Computed values

crystal & symmetry & system & method & remark & result & observed \\
\hline
Mn4HgGaC2 & P-6m2 & - & PBEsol+SOC & - & net moment 1.1 μB per atom & - \\
AgInSiSe4 & I-4 & at 600 K & r²SCAN+rVV10 & - & lattice thermal conductivity 0.70 W/(m K); isotopically pure lattice thermal conductivity 0.70 W/(m K); lattice thermal conductivity in 100 nm grains 0.56 W/(m K); lattice thermal diffusivity 0.46 mm²/s; isochoric heat capacity 1.51 MJ/(m³ K); heat capacity weighted anharmonic linewidth percent of frequency 6.5 & - \\
film of cubic SrF$_2$ (111) on orthorhombic SiS$_2$ (100) & - & - & r²SCAN+rVV10 & - & work of separation 0.150 J/m²; shortest distance across 3.09 Å; interface dipole 0.0882 eV & - \\
VHf$_2$NbC$_4$ & #47 & - & PBEsol+DMFT & - & largest lasting moment of a d shell in the paramagnet 0.272 μB; largest instantaneous moment of a d shell 1.780 μB; mass enhancement of the quasiparticles 1.168 & - \\
Cs2Pt & P63/mmc & - & DFT (r2SCAN) & - & distance to the next valence band 0.00 eV & - \\
BGO (Bi$_4$Ge$_3$O$_{12}$) & - & - & revPBE & - & bulk modulus 36 GPa & - \\
Sc3CuAl2 & P4/mmm & - & DFT (r2SCAN) & - & lowest optical phonon at the zone centre (negative if imaginary) 98.42 cm⁻¹ & - \\
La$_2$HfVN$_5$ & #36 & - & hybrid DFT (HSE06) & - & computed band gap 1.8 eV & - \\
Sc$_4$BiSbTe$_2$ & #10 & - & r²SCAN+rVV10 & - & permittivity at 633 nm (ε1) 6.9; permittivity at 633 nm (ε2) 9.1 & - \\
Mg2Sn2AsP3 & C2 & (11-1) surface, ending in MgSnAsP over MgSnP2, from the bulk band edges & r²SCAN+rVV10 & - & surface ionization energy 5.6 eV & - \\
Ta$_{14}$V & #136 & - & DFT (r2SCAN) & - & mean Bader basin volume (Ta) 18.5 Å³; mean Bader basin volume (V) 12.7 Å³ & - \\
YCuSe$_2$ & #156 & - & DFT (r2SCAN) & signs depend on the cell's orientation & second-harmonic coefficient (d33) -52.3 pm/V; second-harmonic coefficient (d22) 17.5 pm/V; second-harmonic coefficient (d31) 3.54 pm/V & - \\
Mg$_{14}$InBi & #187 & neutral interstitial helium, 48 atoms per supercell & DFT (r2SCAN) & - & largest shift of a host atom 0.313 Å & - \\
C$_{24}$H$_{22}$Mn$_3$N$_{28}$ & #5 & - & r²SCAN+rVV10 & - & magnetisation 0.068 T & - \\
Cd$_3$Hg$_3$S$_4$Se$_2$ & #1 & 1/1 superlattice & hybrid DFT (HSE06) & - & onset of strong absorption (10 per μm) 2.310 eV; reflectance at 589 nm 21.97 %; refractive index at 589 nm 2.700; extinction coefficient at 589 nm 0.390; refractive index at 193 nm 2.776; extinction coefficient at 193 nm 1.577 & - \\
Cu$_3$TaSe$_2$S$_2$ & #35 & - & DFT (r2SCAN) & - & electronic permittivity 6.22; ionic permittivity 0.28; refractive index 2.49; birefringence 0.028; reflectance below the gap 0.183; electronic polarisability 26.3 Å³ per formula unit & - \\
SrCaCuO$_3$ & #12 & at a temperature of 600 K & DFT (r2SCAN) & - & cubic forces at classical thermal displacements percent of harmonic 24; four phonon percent of heat carrying phonons scattering 9; tunnelling percent of conductivity 16 & - \\
YInTe$_2$ & #166 & - & DFT (r2SCAN) & - & bulk modulus 32 GPa & - \\
MgAl$_2$O$_4$ & #63 & - & DFT (r2SCAN) & - & bulk over shear modulus 1.62; longitudinal sound speed 10.0 km/s; transverse sound speed 5.82 km/s; mean sound speed 6.46 km/s; Debye temperature 942 K; minimum lattice thermal conductivity 2.9 W/(m K) & MgAl2O4 (spinel, Fd-3m): longitudinal speed of sound = 9730 m/s (polycrystal), transverse speed of sound = 5.65 km/s (isotropic polycrystalline average), Debye temperature = 863 K (single crystal, 298 K, from elastic constants, Hill average from single-crystal elastic constants, ultrasonic pulse) \\
Ba3FeN3 & P63/m & (10-11) surface, ending in Ba over Ba and N & DFT (r2SCAN) & - & moment within spheres of topmost atoms (Fe) 1.47 μB & - \\
RbH$_2$PO$_3$ & #14 & carbon on the oxygen site, Wyckoff position 4e at (0.33, 0.13, 0.76) & r²SCAN with HSE06 band edges & - & transition level above valence band (+2/+1) 2.98 eV; transition level below conduction band (+2/+1) 5.12 eV; transition level above valence band (+1/0) 3.03 eV; transition level below conduction band (+1/0) 5.07 eV; transition level above valence band (0/-1) 3.41 eV; transition level below conduction band (0/-1) 4.69 eV & - \\
CrRh6Ir2 & C2/m & - & DFT (r2SCAN) & - & nearest neighbours (Rh–Ir) 2.62 Å; nearest neighbours (Cr–Rh) 2.64 Å; nearest neighbours (Rh–Rh) 2.65 Å & - \\
EuYbH$_2$Br$_2$ & #99 & - & DFT (r2SCAN) & - & site moments (Eu) 6.69 μB & - \\
LaRuCu & #74 & - & DFT (r2SCAN) & - & quadrupole coupling size (Ru) 59.1 MHz; highest NQR line (Ru) 17.3 MHz; field gradient Vzz (Cu) -5.64 ×10²¹ V/m²; field gradient's asymmetry (Cu) 0.11; quadrupole coupling size (Cu) 30.0 MHz; highest NQR line (Cu) 15.0 MHz & - \\